Calculated properties

At the r2SCAN+rVV10 level, amorphous germanium-selenium-sulfur (31 at.% Ge, 33 at.% Se and 36 at.% S) (remark: a learned potential made the glass) shows a mean Born charge of Ge of 2.43 e, a mean Born charge of S of -1.32 e and a mean Born charge of Se of -0.87 e. According to r2SCAN+rVV10, amorphous Sn-Si-Zn-In-O (cation ratio Sn:Si:Zn:In = 44:29:15:12) (remark: a learned potential made the glass) has a mean Born charge of In of 3.33 e, a mean Born charge of O of -1.93 e, a mean Born charge of Si of 3.37 e, a mean Born charge of Sn of 3.99 e and a mean Born charge of Zn of 2.20 e. According to r2SCAN+rVV10, amorphous In54Sn31Zr15 oxide (remark: a learned potential made the glass) has a mean Born charge of In of 3.34 e, a mean Born charge of O of -2.20 e, a mean Born charge of Sn of 4.08 e and a mean Born charge of Zr of 4.97 e. At the r2SCAN+rVV10 level, amorphous Si-P-Y-O (cation ratio Si:P:Y = 51:26:23) (remark: a learned potential made the glass) shows a mean Born charge of O of -1.71 e, a mean Born charge of P of 3.55 e, a mean Born charge of Si of 3.31 e and a mean Born charge of Y of 3.63 e. According to r2SCAN+rVV10, amorphous In70Ga30 oxide (remark: a learned potential made the glass) has a mean Born charge of Ga of 2.95 e, a mean Born charge of In of 3.24 e and a mean Born charge of O of -2.10 e. At the r2SCAN+rVV10 level, amorphous GeS₃ (remark: a learned potential made the glass) shows a mean Born charge of Ge of 2.45 e and a mean Born charge of S of -0.82 e. According to r2SCAN+rVV10, amorphous Si₂₀.₂Al₁₉.₄O₄₁.₆N₁₈.₇ (remark: a learned potential made the glass) has a mean Born charge of Al of 2.77 e, a mean Born charge of N of -2.17 e, a mean Born charge of O of -1.88 e and a mean Born charge of Si of 3.20 e.